## Zn₄PtIr₂ (space group No. 65)
r2SCAN results
free-carrier plasma frequency: 4.73 eV
square root of the mean-square Fermi velocity: 5.90 ×10⁵ m/s
interconnect figure of merit ρλ: 14.2 ×10⁻¹⁶ Ω m²
smallest principal plasma frequency: 3.61 eV
largest principal plasma frequency: 5.27 eV
ρλ product along the best axis: 11.9 ×10⁻¹⁶ Ω m²

## TiFeTe₃ (space group No. 11)
r2SCAN+rVV10 results
occupation n_5p per Te atom: 4.4
occupied Te 5p band centre relative to the VBM: -2.88 eV

## Sr₃Na₃Sb₂P (space group No. 189)
r2SCAN+rVV10 results
me* in the ab plane: 1.1 m₀
c-axis electron effective mass: 0.16 m₀

## half-Heusler BiFeNb
LDA results
mean atomic volume: 17.6 Å³ per atom

## CdCu₄Si₂S₇ (space group No. 9)
r2SCAN results
calculated bandgap: 1.70 eV

## 6H-ZnS
r2SCAN results
Fröhlich coupling constant α for electrons: 0.531
e⁻ polaron binding energy: 23 meV
electron polaron mass: 0.22 m₀
Fröhlich electron-phonon coupling parameter for holes: 1.11
binding energy E_pol of a hole polaron: 48 meV
polaron effective mass mp* (holes): 1.2 m₀

## NiSi₅P₄ (space group No. 82)
HSE06 with spin-orbit coupling results
calculated bandgap: 0.73 eV

## zircon-type CeSiO₄
r2SCAN results
Ce-projected mean phonon frequency: 163 cm^-1
Si-projected mean phonon frequency: 568 cm^-1
O-projected mean phonon frequency: 451 cm^-1

## ZnSmPmLi (space group No. 99), neutral vacant Zn site, in the zinc-rich limit
r2SCAN results
formation energy without structural relaxation: 1.79 eV
net magnetic moment change without the 4f contribution: 0.2 μB

## Ga₄PdIr₃ (space group No. 123)
r2SCAN results
unscreened plasma energy of the conduction electrons: 5.07 eV
smallest principal value of unscreened ħω_p: 4.52 eV
energy of the lowest-lying plasmon: 19.69 eV
localised surface plasmon Q factor (−ε1/ε2) for 633 nm light: 0.11
absorptance averaged over the solar spectrum in the opaque limit: 41 %
fraction of daylight transmitted by a 10-nm-thick film: 33 %

## film of orthorhombic PbZrO₃(001) on tetragonal InGaAs₂(001) [zincblende (100)]
r2SCAN+rVV10 with HSE06 band edges results
Ev(PbZrO₃) - Ev(InGaAs₂): -1.85 eV
Ec(PbZrO₃) - Ec(InGaAs₂): 1.12 eV

## LiTiTe2 (space group P-3m1)
r2SCAN results
total magnetic moment per atom: 0.25 Bohr magnetons per atom

## Bi₂MnRa (space group No. 139)
r2SCAN+rVV10 results
mean atomic volume: 34.1 Å³ per atom

## Th₂CeSr₃N₆ (space group No. 12)
r2SCAN results
occupation n_5d per Ce atom: 1.8
occupied Ce 5d band centre relative to the VBM: -1.81 eV
occupation n_4f per Ce atom: 0.9
occupied Ce 4f band centre relative to the VBM: -0.81 eV
occupation n_6d per Th atom: 1.9
occupied Th 6d band centre relative to the VBM: -1.88 eV

## CuSiF₆ (space group No. 163), at the lattice parameters of CuGeF₆
r2SCAN results
largest local magnetic moment (spin contribution): 0.834 μB

## Ag₈Cu₄Ca (space group No. 139)
r2SCAN results
ρλ along the worst axis: 11.3 ×10⁻¹⁶ Ω m²

## VPa₃Ba₄O₁₂ (space group No. 229)
r2SCAN results
total magnetic moment per atom: 0.20 Bohr magnetons per atom

## Ag₃Hf (space group No. 129)
r2SCAN+D4 results
heat of formation: -0.01 eV per atom

## BaScAs (space group P4/nmm)
r2SCAN+rVV10 results
Ba 5d contribution to N(EF) in states per eV per Ba atom: 0.71
Sc 3d contribution to N(EF) in states per eV per Sc atom: 1.01
As 4s contribution to N(EF) in states per eV per As atom: 0.016
As 4p contribution to N(EF) in states per eV per As atom: 0.12

## film of cubic Au(110) on tetragonal W₅Si₃(110)
r2SCAN+rVV10 results
ideal work of separation (W_sep): 3.18 J m⁻²
shortest nearest-neighbor distance across the interface: 2.48 Å
Φ(Au) − Φ(W₅Si₃): 0.37 eV

## SrCa7Mn7TiO24 (space group R3m)
r2SCAN results
Curie–Weiss temperature: -471 K

## NiSc₃B₇ (space group No. 63)
r2SCAN results
mean atomic volume: 9.8 Å³ per atom

## Al₅Ag (space group No. 123)
r2SCAN results
free-carrier plasma frequency: 9.46 eV
square root of the mean-square Fermi velocity: 12.6 ×10⁵ m/s
interconnect figure of merit ρλ: 7.26 ×10⁻¹⁶ Ω m²
smallest principal plasma frequency: 7.43 eV
largest principal plasma frequency: 10.32 eV
ρλ product along the best axis: 6.24 ×10⁻¹⁶ Ω m²

## rock-salt CaO (space group Fm-3m)
HSE06 results
total magnetic moment per atom: 0.00 Bohr magnetons per atom

## Ag₅NaCl₆ (space group No. 12)
r2SCAN results
energy offset between the first and second valence bands: 0.00 eV

## NbFr₂F₆ (space group No. 12)
r2SCAN shifted to the HSE06 gap results
calculated E_onset − Eg: 0.04 eV
threshold energy for direct absorption of 10 per micrometer: 8.05 eV
direct-transition absorption coefficient α(589 nm): 0.00 per μm
theoretical maximum power conversion efficiency of a 0.5 μm thick solar cell from direct absorption: 2.1 %

## Fe₂Si (space group No. 189), at p = 6 GPa
PBEsol+DMFT results
maximum dynamically screened moment of a d shell in the paramagnetic state: 0.992 μB
largest unscreened (instantaneous) d-shell local moment: 1.943 μB
quasiparticle mass enhancement: 2.150

## Si (space group Fd-3m), Al migration by the interstitial mechanism, diamond-cubic, charge +1
HSE06 results
energy barrier for migration in at least the [1 0 -1] direction: 1.32 eV

## Sc4Pt2NiZn (space group R-3m), Zr substituting for Sc (14-fold site), 1 in 16
r2SCAN+SOC results
near-Fermi-level density of states (DOS, window half-width ≈ 0.4 eV): 0.629 states/eV per atom

## GaInSSe₂ (space group No. 9)
PBEsol results
remark: doubtful
average high-frequency dielectric constant: 7.647
direction-averaged n(0): 2.765

## Lu₂CaO₄ (space group No. 62), absolute temperature 300 K
r2SCAN results
third-order force as a percentage of the second-order force for classical thermal displacements: 15
100 × τ_4ph⁻¹/τ_total⁻¹ for heat-carrying modes: 14
percentage contribution of tunneling to thermal conductivity: 15

## zinc-blende SiGe, vacant Ge site neighboring O in an interstitial position, long-range-ordered alloy
r2SCAN results
remark: the host may rearrange around v_Ge–O_i(-1); v_Ge–O_i can rearrange into a lower defect; v_Ge(-1) can rearrange into a lower defect
Eb (Va_Ge′ + Oᵢ× → (Va_Ge–Oᵢ)′, energy released on pairing): 2.44 eV